DFT results

* α-Ti, -1% uniaxial deformation along [0001]: spline MEAM (force field) strain energy E_s 0.797 meV per atom, σ_uniaxial (tensile > 0) -1.378 GPa